Cd2OS (Cmc21), (110) surface, 3.5 Å film / r²SCAN / calculated E_g^dir 2.183 eV
Tm2MoSbO8 (Cmmm) / r2SCAN+U / electron effective mass along a 3.8 m₀ / electron effective mass along the b axis 4.7 m₀ / electron effective mass along [001] 5.9 m₀
Au6AlBi (P4/mmm) / r²SCAN / N(E_F) including spin-orbit coupling 0.32 per eV per atom
LaPd8Au4 (I4/mmm) / r²SCAN / bare conduction-electron plasma energy E_p 3.55 eV / smallest principal Drude plasma energy ħω_p 3.30 eV / lowest plasmon frequency 7.32 eV / plasmonic quality factor −ε_1/ε_2 at 633 nm 0.03 / fraction of incident sunlight absorbed by an opaque specimen 40 % / visible transmittance T_vis at a film thickness of 10 nm 23 %
4H-zinc sulfide, uniaxial strain ∥ [11-20]: -1% / PET-MAD-S 1.6 (machine-learned potential) / E(ε) − E(0) 0.642 meV/atom / uniaxial stress (+ tensile, − compressive) -1.000 GPa
ordered BeGeAs0.5P1.5 (C2), vanadium on the Ge site / r2SCAN with HSE06 band edges / full width at half maximum of the emission band at 300 K for electron capture at charge 0 0.21 eV
Ti2Ni (Cmcm), (010) surface, 8.6 Å film / GGA-PBEsol / WF 3.64 eV
NiTe2V2O10 (P-1), neutral O vacancy (next to 1 Te and 2 V), 30-atom cell / GGA-PBEsol / mean outward relaxation of the nearest neighbours around the defect -0.089 Å / largest host-atom relaxation distance 0.463 Å